With r²SCAN, we obtain for a (2 2 1)-oriented surface of Mn3Co8Si5 (Pm-3m, No. 221) a surface energy γ of 2.58 J m⁻².
With r²SCAN, we obtain for K2CaV2O7 (P-1) an average K Bader charge of 0.87 e, an average Ca Bader charge of 1.65 e, an average V Bader charge of 2.24 e and an average O Bader charge of -1.12 e.